At the PBEsol level, NbO$_{8}$TiV$_{2}$ in #6 (remark: another spin order may be lower) shows a magnetic moment of 2.57 μB per formula unit.
At the r2SCAN level, Li2Al2Si in I41/amd shows a total magnetic moment of 0.00 μB per formula unit.
According to HSE06, Al$_{3}$Fe$_{4}$In$_{3}$Mn$_{2}$ in #139 (remark: another spin order may be lower) has a magnetic moment of 19.35 μB/formula unit.
At the r2SCAN level, Fe$_{2}$Pd$_{3}$Zn in #65 shows a total spin moment of 0.00 μB per formula unit.
At the r²SCANh level, AgAlBe$_{2}$S$_{4}$ in #7 shows a total moment μ$_{tot}$ of 0.00 μB per formula unit.
At the r2SCAN level, FeGa$_{2}$Ge in #102 shows a net moment of 0.00 μB/formula unit.
At the PBEsol+SOC level, FeMnZn$_{4}$ in #123 shows a magnetic moment per formula unit of 4.82 μB.
At the r²SCAN+U+rVV10 level, RbVMoF$_{6}$ in No. 47 shows a total magnetic moment of 0.00 μB/formula unit.
According to r²SCAN+rVV10, ScAlO3 in R3c has a total magnetic moment of 0.00 μB/formula unit.
According to r²SCAN+rVV10, Tl2ReI6 in Fm-3m has a total magnetic moment of 0.00 μB/formula unit.
According to PBE+U, MoNi$_{5}$O$_{8}$ in #12 (remark: another spin order may be lower) has a magnetic moment of 2.00 μB per formula unit.
At the HISS level, GdInNi$_{3}$Pd in #160 (remark: another spin order may be lower) shows a total moment μ$_{tot}$ of 9.34 μB per formula unit.
According to optPBE-vdW, CrO$_{5}$P in #85 has a total magnetic moment per formula unit of 1.00 μ_B.
At the HSE06 level, trirutile-type magnesium ditantalate shows a magnetic moment of 0.00 μB per formula unit.
At the HSE06+D3 level, I$_{5}$KLa$_{2}$ in #140 shows a magnetic moment per formula unit of 0.00 μB.
At the r²SCAN+U level, CrF$_{5}$Zn in #15 (remark: the magnetic order is undecided) shows a total magnetic moment per formula unit of 3.00 μB.
According to r2SCAN, Bi$_{2}$S$_{4}$Zn in #227 has a magnetic moment of 0.00 μB per formula unit.
At the WC level, MgMnSSe in #25 (remark: not the ground state) shows a magnetic moment per formula unit of 5.0 μB.
At the r2SCAN level, GaH$_{2}$K in #152 shows a magnetic moment of 0.00 μB/formula unit.
At the r²SCAN+U level, InLa$_{2}$NiO$_{6}$ in #193 (remark: the magnetic order is undecided) shows a magnetic moment per formula unit of 0.00 μB.
At the r2SCAN level, BiHgSbSn in #164 shows a total magnetic moment of 0.00 μB per formula unit.
At the PBE level, ScF3 in Pm-3m shows a net magnetic moment of 0.00 μB per formula unit.
According to r2SCAN, terbium oxide telluride in #139 (remark: other calculations of this phase find no net moment) has a magnetic moment per formula unit of 12.0 μB.
At the r2SCAN level, Cs2K2Mg3F10 in I4/mmm shows a magnetic moment per formula unit of 0.00 μB.
At the r2SCAN level, C$_{3}$CrNb$_{2}$ in #139 shows a total spin moment of 2.34 μB/formula unit.
At the r²SCAN+rVV10 level, ScTe in P4/nmm shows a magnetic moment per formula unit of 0.00 μB.
At the r2SCAN level, Rh2Cu3 in R-3m shows a total moment μ$_{tot}$ of 0.00 μB per formula unit.
According to r2SCAN, AlC$_{3}$Ti$_{4}$ in #194 has a magnetic moment of 0.00 μB/formula unit.
At the r²SCAN+D4 level, Nd(NH$_{2}$SO$_{3}$)$_{3}$·2H$_{2}$O in #2 (remark: 4f moments left out) shows a total magnetic moment per formula unit of 0.00 μB.
According to r2SCAN, NaZn$_{6}$Mo$_{16}$TcO$_{56}$ in P1 (remark: the magnetic order is undecided) has a total magnetic moment of 4.0 μB per formula unit.
At the r²SCAN+rVV10 level, NiSSe in #74 shows a total magnetic moment per formula unit of 0.00 μ_B.
According to r²SCAN+rVV10, Ag$_{8}$GdIn$_{7}$Se$_{4}$Te$_{12}$ in #1 (remark: the magnetic order is undecided) has a total moment μ$_{tot}$ of 7.00 μB per formula unit.